According to r²SCAN, orthorhombic Y5InGe2 [Cmcm] has a theoretical density of 5.50 g/cm^3, an energy relative to the most stable decomposition products of 10 meV per atom, a cohesion energy of 4.64 eV atom⁻¹ and a density of states at the Fermi level of 0.48 per eV per atom.